At the r²SCAN with HSE06 band edges level, fluorine on the oxygen site (F_O) in Li2 O2 Pd1 (#71) shows a ZPL (h⁺ capture at q = 0) of 1.67 eV, a Franck–Condon shift for hole capture at charge 0 of 0.69 eV, an avg. phonon energy (h⁺ capture at q = 0) of 49 meV, a lower bound on the Huang–Rhys factor S for hole capture in charge state 0 of 14.2, a classical nonradiative hole-trapping barrier (defect charge 0 before capture) of 0.35 eV and an emission maximum assuming radiative hole capture by a center of charge 0 of 0.99 eV. At the HSE level, vanadium on the magnesium site in normal spinel magnesium aluminium oxide shows a ZPL (h⁺ capture at q = 0) of 5.03 eV, a Franck–Condon shift for hole capture at charge 0 of 1.33 eV, an avg. phonon energy (h⁺ capture at q = 0) of 86 meV, a lower bound on the Huang–Rhys factor S for hole capture in charge state 0 of 15.5, a classical nonradiative hole-trapping barrier (defect charge 0 before capture) of 2.58 eV and an emission maximum assuming radiative hole capture by a center of charge 0 of 3.71 eV. According to r²SCAN with HSE06 band edges, manganese on the aluminum site (Mn_Al) in Al1 O4 Rb1 Si1 (#33) has a ZPL (h⁺ capture at q = -1) of 3.66 eV, a Franck–Condon shift for hole capture at charge -1 of 1.65 eV, an avg. phonon energy (h⁺ capture at q = -1) of 67 meV, a classical nonradiative hole-trapping barrier (defect charge -1 before capture) of 0.61 eV, an emission maximum assuming radiative hole capture by a center of charge -1 of 2.01 eV and a free-to-bound emission linewidth at 300 K (hole capture in charge state -1) of 0.85 eV. According to r²SCAN with HSE06 band edges, a native fluorine interstitial (F_i) in barium fluorotitanate (BaTiF6) (#166) has a 0–0 transition energy for electron capture starting from charge state 0 of 4.07 eV, a relaxation energy for electron capture in charge state 0 of 1.47 eV, an average vibrational quantum for electron capture by a centre of charge 0 of 55 meV, a luminescence peak if a centre of charge 0 captures an electron radiatively of 2.60 eV and an emission FWHM at 300 K for electron capture in charge state 0 of 0.76 eV. According to r²SCAN with HSE06 band edges, antisite barium on the yttrium sublattice (Ba_Y) in Ba2 O5 Y2 (#12) (remark: further charges may be stable) has a 0–0 transition energy for electron capture starting from charge state 0 of 3.03 eV, a relaxation energy for electron capture in charge state 0 of 1.05 eV, an average vibrational quantum for electron capture by a centre of charge 0 of 47 meV, a lower bound on the HR factor for electron capture at charge 0 of 22.3, a classical barrier height E_b for radiationless electron capture at defect charge 0 of 0.93 eV and a luminescence peak if a centre of charge 0 captures an electron radiatively of 1.98 eV. At the r²SCAN with HSE06 band edges level, phosphorus on the silicon site (P_Si) in high-pressure clinoenstatite (magnesium metasilicate) (#15) shows a ZPL (h⁺ capture at q = 0) of 4.73 eV, a Franck–Condon shift for hole capture at charge 0 of 3.57 eV, an avg. phonon energy (h⁺ capture at q = 0) of 54 meV, a lower bound on the Huang–Rhys factor S for hole capture in charge state 0 of 66.8 and a classical nonradiative hole-trapping barrier (defect charge 0 before capture) of 0.09 eV. At the r²SCAN+rVV10 with HSE06 band edges level, a native sulfur interstitial (S_i) in As1 In1 S3 (#36) shows a ZPL (h⁺ capture at q = +1) of 0.97 eV and a Franck–Condon shift for hole capture at charge +1 of 0.85 eV. According to r²SCAN with HSE06 band edges, antisite phosphorus on the gallium sublattice (P_Ga) in Ga2 P4 Sr3 (#15) (remark: further charges may be stable) has a 0–0 transition energy for electron capture starting from charge state +2 of 1.16 eV, a relaxation energy for electron capture in charge state +2 of 0.44 eV, an average vibrational quantum for electron capture by a centre of charge +2 of 25 meV, a lower bound on the HR factor for electron capture at charge +2 of 17.3, a classical barrier height E_b for radiationless electron capture at defect charge +2 of 0.30 eV and a luminescence peak if a centre of charge +2 captures an electron radiatively of 0.72 eV.